DFT results

Formula  Space group  System  Method  Remark  Result
InRh2SbTa2  I-42d  -  r2SCAN + SOC  The undoped crystal's own electrons and holes change the coefficient by 10 μV/K or more up to 10¹⁹ per cm³ at 900 K, and the second set's often at heavier doping and lower temperature too. Those values hang on the gap, and on giving electrons and holes the same relaxation time. HSE06 gives these bands a gap of 1.21 eV  a-axis electrical conductivity per relaxation time σ/τ of the undoped material at 600 K 0.0017 ×10¹⁸ per Ω m s; a-axis electrical conductivity per relaxation time σ/τ of the undoped material at 900 K 0.051 ×10¹⁸ per Ω m s; relaxation-time-normalized electrical conductivity of the undoped crystal parallel to the c axis at 600 K 0.00076 ×10¹⁸ per Ω m s; relaxation-time-normalized electrical conductivity of the undoped crystal parallel to the c axis at 900 K 0.026 ×10¹⁸ per Ω m s
CuO  P42/mmc  Cr substituting for Cu, 1 in 16  BLYP  -  D(E) averaged from about 0.4 eV below to about 0.4 eV above EF 0.570 states/eV per atom; spin polarization P close to the Fermi level 2.87 %; total spin moment ms of the cell 2.609 μB; maximum site-projected spin moment 3.116 μB
CaMgPt2Si2  P-3m1  -  r2SCAN  -  volume-normalised absorption cross-section of a small spherical particle in water over 400–700 nm 26 μm²/μm³; volume-normalised absorption cross-section of a small spherical particle in water over 700–1350 nm 3.9 μm²/μm³
AlMn4Ti4  P3m1  -  r2SCAN  -  magnetization M 0.00 Bohr magnetons per atom
SiTaTi  P-62m  keeping the ZrTiSi lattice  r2SCAN+rVV10  -  D(E) averaged from about 0.2 eV below to about 0.2 eV above EF 0.848 states/eV per atom
PbCd4S5  I4/mmm  -  vdW-DF  -  ΔEf -0.69 eV/atom
AuCuPtSc  Pmmm  -  SevenNet-0 (machine-learned potential)  -  volume 16.2 Å3/atom
K3Pr3ZrS8  R-3m  -  r2SCAN+rVV10  -  electron density-of-states effective mass 0.74 m_0; Nc at room temperature 1.6e+19 cm^-3; ΔE to next CB 0.30 eV; effective mass of holes 0.99 m_0; hole DOS mass mdh 2.1 m_0; NV (300 K) 7.5e+19 cm^-3
Au6CaGa4  P-6  -  r2SCAN  -  density of states at the Fermi level with spin-orbit coupling 0.26 per eV per atom
CaSc2Se4  Cmcm  -  r2SCAN + SOC  -  valence-band split-off energy 0.34 eV; SOC-induced valence-band spin splitting 0.00 meV; VB spin-splitting coefficient α 0.00 eV Å; CB spin splitting 0.00 meV; conduction band spin splitting parameter αc 0.00 eV Å
Y2GeO5(10-1) [C2/c] contacted by Au(100) [Fm-3m]  -  -  r2SCAN+rVV10 with HSE06 band edges  this method failed a lab check: a barrier's change between two metals on one substrate  Schottky barrier to the conduction band 2.67 eV; Schottky barrier to the valence band 3.19 eV
ordered Hf2Ga0.5Al0.5  P4/mcc  -  r2SCAN  -  mean ε2 over 800–2500 nm (interband only, no Drude term) 27